dielectric-dependent PBE0 predicts that amorphous Ta2O5 on GaP (remark: a learned potential made the glass; this method failed its lab check) has a theoretical energy gap of the insulator of 5.679 eV.